DFT results

self-consistent phonons (a learned potential corrected by r2SCAN, on DFT's structure as the potential relaxed it when warm) predicts that Ti4Rh7Si6 (space group Im-3m) (temperature: 300) has a SCPH vibrational entropy S_vib at 300 K (r2SCAN-corrected potential) of 450 J/(mol K), a lowest temperature of dynamical stability from SCPH with an r2SCAN-corrected MLIP of 0.0 K and an anharmonicity score at 300 K for classical nuclei from SCPH with an r²SCAN-corrected ML potential of 0.19.